Calculated properties

[r2SCAN] NaLi3Ti2O6 (C2/m): unit cell volume (24 atoms) = 225.8 Å³
[HSE06] Y3N2 (C2/m): unit cell volume (Z = 2) = 182.6 Å³
[r2SCAN+U] VFeNiO5 (C2/c): unit cell volume = 383.4 Å³, number of formula units Z = 4
[HSE06] Al6Rh4NbTa (I4/mmm): unit cell volume = 341.2 Å³, number of formula units Z = 2
[PBEsol] HfGeO4 (I-4m2): unit cell volume (Z = 2) = 147.6 Å³
[r2SCAN] TlAgMnSnBr6 (R3): unit cell volume (hexagonal axes, 30 atoms) = 937.2 Å³
[SevenNet-l3i5 (machine-learned potential)] Ga2InP3 (Cm): unit cell volume (Z = 4) = 542.7 Å³
[r2SCAN] Mo2WSiN2 (P4mm): unit cell volume = 70.79 Å³, number of atoms in the cell = 6, volume per atom = 11.80 Å³